Crystal, Space group, Functional, Result
YNbO₄, No. 13, DFT (PBE), cell volume 148.5 Å³; number of formula units Z 2
Ti2PdPt, Cmmm, DFT (r2SCAN), cell volume 123.2 Å³; number of formula units Z 2
In₃AlN₃Sb, No. 25, PET-OMat-S (machine-learned potential), cell volume 147.8 Å³; number of atoms in the cell 8
Ag₂HgGeTe₄, No. 121, HISS, cell volume 510.4 Å³; number of formula units Z 2
SrGaAlS₄, No. 125, DFT (r2SCAN), cell volume (14 atoms) 330.6 Å³; volume per atom 23.61 Å³
Ta₂VMoC₄, No. 160, DFT (r2SCAN), "cell volume (hexagonal axes, Z = 3) 249.8 Å³"
SnZrS₄, No. 10, PBE+D3(BJ), cell volume 134.1 Å³; number of atoms in the cell 6
Ca3STe2, P-3m1, PET-OMAD-S (machine-learned potential), cell volume (6 atoms) 167.6 Å³; volume per atom 27.93 Å³
Tc₂Al₂GeSi, No. 99, DFT (r2SCAN), cell volume 82.80 Å³; number of formula units Z 1
AgIn₂AsS₂, No. 119, SOGGA11, cell volume (12 atoms) 337.2 Å³
Th₃Pt₃Sb₄, No. 156, r²SCAN+rVV10, cell volume 281.9 Å³; number of formula units Z 1
Ba2MgTeO6, P-3m1, DFT (r2SCAN), cell volume 414.6 Å³; number of atoms in the cell 30; volume per atom 13.82 Å³
Mg₄GeSiO₈, No. 12, MACE-MPA-0 (machine-learned potential), cell volume (28 atoms) 289.9 Å³; volume per atom 10.35 Å³
Sb2O5, P21/c, DFT (PBEsol), cell volume (14 atoms) 161.7 Å³; volume per atom 11.55 Å³
LiIn₂AsO₆, No. 146, DFT (r2SCAN), "cell volume (hexagonal axes, 30 atoms) 332.1 Å³; volume per atom 11.07 Å³"
MgCu4In, F-43m, SG4, cell volume 338.3 Å³; number of atoms in the cell 24
MgYCu2, Fm-3m, PET-MAD-S 1.6 (machine-learned potential), cell volume (16 atoms) 292.7 Å³
MgHg3Se4, Pc, SevenNet-l3i5 (machine-learned potential), cell volume 480.4 Å³; number of formula units Z 2
Hf₂SnC MAX phase, -, AM05, cell volume 135.3 Å³; number of atoms in the cell 8
BiSc2SbO8, Cm, r²SCAN+rVV10, cell volume (48 atoms) 590.4 Å³
ScTa, No. 123, DFT (PBE), cell volume 40.49 Å³; number of atoms in the cell 2
GaAl3As4, Pmm2, PET-MAD-S 1.6 (machine-learned potential), cell volume 183.2 Å³; number of atoms in the cell 8
Si₂H₆Zn, No. 14, HSE06+D3, cell volume (Z = 2) 243.6 Å³
SrLaCuTiO6, Pmma, r²SCAN+U, cell volume (Z = 4) 471.6 Å³